{"formula": "GaCo2", "sg": "#63", "xc": "DFT-r2SCAN", "cell volume V [Å³]": 144.1, "number of formula units Z": 4, "volume per atom [Å³]": 12.01}
{"formula": "WLi2O4", "sg": "#121", "xc": "DFT-r2SCAN", "unit cell volume [Å³]": 186.9, "number of formula units Z": 2, "volume per atom [Å³]": 13.35}
{"formula": "Sn2Pb3MgS6", "sg": "#156", "xc": "SevenNet-0 (machine-learned potential)", "unit cell volume [Å³]": 296.9, "number of atoms in the cell": 12}
{"formula": "CuMgO2", "sg": "#99", "xc": "rev-vdW-DF2", "unit-cell volume [Å³]": 40.54, "number of atoms in the cell": 4, "volume per atom [Å³]": 10.14}